[GGA-PBE] Ca2FeVO6 [No. 123]: unit cell volume (10 atoms) = 109.1 Å³
[r²SCAN] Ra2Ba4Er3Pa3O18 [No. 12]: unit cell volume = 1003 Å³, number of atoms in the cell = 60